According to HSE06, K$_{2}$Ca$_{4}$USi$_{4}$O$_{16}$ [P$\bar{1}$] has a calculated band gap of 4.0 eV.
According to r²SCAN, sodium at an interstitial site in Zr$_{2}$Al$_{2}$O$_{7}$ glass (⟨…⟩ over sites) (remark: the same calculation in HSE06 failed its lab check; a learned potential made the glass) has a (+/0) charge transition level above the VBM of 3.63 eV.
According to r²SCAN+U, La$_{2}$MoO$_{5}$ [I4/m] (remark: has imaginary modes) has a maximum imaginary frequency in the phonon spectrum (given as negative) of -220 1/cm and a high-frequency edge of the phonon DOS of 760 1/cm.
At the r²SCAN level, VNi$_{12}$Sn$_{3}$ [P4/mmm] shows an interband imaginary permittivity ε″ at 0.5 eV of 57, an interband imaginary permittivity ε″ at 0.75 eV of 75, an interband imaginary permittivity ε″ at 1 eV of 72, an interband imaginary permittivity ε″ at 1.25 eV of 65, an interband imaginary permittivity ε″ at 1.5 eV of 48 and an interband imaginary permittivity ε″ at 2 eV of 25.
At the HSE06 level, La$_{2}$Co$_{2}$SiGeP$_{2}$ [P2$_{1}$/m] (spin-polarized, FM) shows a calculated band gap of 0.0 eV.
According to r²SCAN, La3Ni2Ru2P4 [P-3m1] has an elastic shear modulus of 53.9 GPa, a tensile modulus of 142 GPa, a Poisson's ratio (μ) of 0.31, a density of 6.89 g cm⁻³, a B of 127 GPa and an A$_{U}$ of 0.27.
According to r²SCAN, Zn2OS [I-42d] (remark: signs depend on the cell's orientation) has a linear electro-optic coefficient r$_{41}$ of -0.59 pm/V and a linear electro-optic coefficient r$_{63}$ of -0.53 pm/V.
At the r²SCAN+rVV10 level, Ag(HF2)2F2 [C2/m] shows a calculated lowest direct bandgap of 1.04 eV.
According to HSE06, SrLiIn$_{2}$Sn [I4mm] has a calculated band gap of 0.0 eV.
According to r²SCAN+U, NbMnCaSrO6 [I-4m2] (remark: Some of its fitted couplings may be false, so none of these values can be relied on) has a Curie–Weiss temperature of -71 K.
At the r²SCAN level, La$_{2}$Mn$_{2}$Cu$_{15}$ [R$\bar{3}$m] shows a lanthanum electric field gradient (V$_{zz}$) of 3.51 ×10²¹ V/m², an EFG asymmetry parameter η at the La site of 0.00, an unsigned quadrupole coupling constant (QCC) of La of 17.5 MHz, a highest zero-field quadrupole resonance frequency of the La nuclei of 3.74 MHz, a manganese electric field gradient (V$_{zz}$) of 3.97 ×10²¹ V/m² and an EFG asymmetry parameter η at the Mn site of 0.00.
At the r²SCAN level, Li$_{4}$BiInO$_{6}$ [C2] shows a formation energy per atom of -1.8 eV atom⁻¹.